Calculated properties

formula  space group  case  method  remark  result
In0.5625Al0.4375As0.9375P0.0625/Zn0.875Mg0.125S0.375Te0.625 on InAs0.3125P0.6875(110)  -  -  HSE06 with spin–orbit coupling  this method failed a lab check: barrier for electrons  electron barrier from the first layer into the second 0.382 eV
V2Pd3S8  P-3m1  -  r2SCAN with spin–orbit coupling  The undoped crystal's own electrons and holes change the coefficient by 10 μV/K or more up to 10¹⁹ per cm³ at 900 K, and the second set's often at heavier doping and lower temperature too. Those values hang on the gap, and on giving electrons and holes the same relaxation time. r2SCAN usually makes a gap too narrow. HSE06 gives these bands a gap of 1.71 eV  undoped conductivity over relaxation time (600 K) 0.00067 ×10¹⁸ per Ω m s; undoped conductivity over relaxation time (900 K) 0.029 ×10¹⁸ per Ω m s
Cs2WO4  Pnma  (001) surface, ending in O over CsWO, from the bulk band edges  hybrid DFT (HSE06)  -  surface ionization energy 7.81 eV
AlZn3Cu4Ca2  P-4m2  -  DFT (r2SCAN)  -  mean Bader charge (Ca) 1.41 e; mean Bader charge (Cu) -0.77 e; mean Bader charge (Zn) -0.26 e; mean Bader charge (Al) 1.06 e
VTaO5  P21/c  W-on-Ta substitution, reduced coordinates (0.06, 0.25, 0.36), position 4e  r2SCAN with HSE06 band edges  further charges may be stable  unpaired electrons (charge +1) 0.00; unpaired electrons (charge 0) 1
La5Ge4  Pnma  -  DFT (r2SCAN)  -  net magnetic moment 0.10 μB/atom
Ir9Zr2Mg  P4/mmm  -  DFT (r2SCAN)  -  shear modulus 136 GPa; Young's modulus 351 GPa; Poisson ratio 0.29; density 17.7 g/cm³; hydrostatic bulk modulus 277 GPa; universal anisotropy index 0.74
Zn2Cu5Rh  Pbam  -  DFT (r2SCAN)  -  mean Bader charge (Rh) -0.55 e; mean Bader charge (Cu) -0.02 e; mean Bader charge (Zn) 0.31 e